r2SCAN+D3(BJ) predicts that 3R-InSe (under uniaxial strain of -3% in the [1-100] direction) has a volume of 29.2 Å³/atom.

r2SCAN+U gives MgCdMnCl6 [No. 102] a field gradient Vzz (Mg) of 0.56 ×10²¹ V/m², a field gradient's asymmetry (Mg) of 0.61, a quadrupole coupling size (Mg) of 2.68 MHz, a highest NQR line (Mg) of 0.755 MHz, a field gradient Vzz (Cd) of -2.43 ×10²¹ V/m² and a field gradient's asymmetry (Cd) of 0.79.

r2SCAN + SOC gives Sr2BiAlO6 [No. 14] a valence spin splitting of 0.00 meV, a valence spin splitting coefficient α of 0.00 eV Å, a conduction spin splitting of 0.00 meV and a conduction spin splitting coefficient α of 0.00 eV Å.

r2SCAN gives the 119Sn Mössbauer spectrum of ordered Ba0.5Ca0.5Sn2 [No. 216] an isomer shift against CaSnO3 or SnO2 (Sn) of 2.46 mm/s, a quadrupole splitting (Sn) of -0.83 mm/s, a field gradient Vzz (Sn) of 10.1 ×10²¹ V/m² and a field gradient's asymmetry (Sn) of 0.00.